DFT results

compound, space group, case, functional, remark, result, observed
zirconium tin sulfide ZrSnS₄, P2/m, "two-dimensional structure, 2L", HSE03, -, surface EA 6.3 eV, -
aluminum nitride, -, two-dimensional structure, PBEsol, -, EA 2.4 eV, -
Si₂P₂O(0 1 0) surface, Cmc2₁, 6.4 Å slab, LDA, -, surface EA 4.4 eV, -
ZrO2, P42/nmc, "(100) surface, 9.1 Å film", HSE06, -, surface EA 1.7 eV, ZrO2 (phase not stated): surface electron affinity 2.07 eV
indium gallium selenide In₃GaSe₄, Cm, "two-dimensional structure, layer number N = 1", HSE06@PBE, doubtful, surface EA 4.2 eV, -
GST124, R3m, "two-dimensional structure, layer number N = 1", LDA, doubtful, surface EA 3.6 eV, -
zirconium diselenide, -, two-dimensional structure, HSE06, -, EA 5.0 eV, -
Al₂NP(112̄0) surface, P3m1, 7.0 Å slab, PBE, -, surface EA 3.8 eV, -